{"formula": "ScMgCsBr₆", "sg": "P312", "xc": "r²SCAN + spin-orbit coupling", "spin splitting ΔEVB [meV]": 0.00, "spin-splitting energy ΔE (CB) [meV]": 0.00}
{"formula": "SnSr₄Te₅", "sg": "I4/mmm", "xc": "r²SCAN + spin-orbit coupling", "spin splitting ΔEVB [meV]": 0.00, "spin-splitting coefficient αVB [eV Å]": 0.00, "spin-splitting energy ΔE (CB) [meV]": 0.00, "SOC-induced spin-splitting parameter α (conduction band) [eV Å]": 0.00}
{"formula": "HfTe2S6", "sg": "C2/m", "xc": "r²SCAN + spin-orbit coupling", "spin splitting ΔEVB [meV]": 0.00, "spin-splitting coefficient αVB [eV Å]": 0.00, "spin-splitting energy ΔE (CB) [meV]": 0.00, "SOC-induced spin-splitting parameter α (conduction band) [eV Å]": 0.00}
{"formula": "Mo₃Te₂Se₄", "sg": "P3m1", "xc": "r²SCAN + spin-orbit coupling", "spin splitting ΔEVB [meV]": 200, "spin-splitting energy ΔE (CB) [meV]": 11}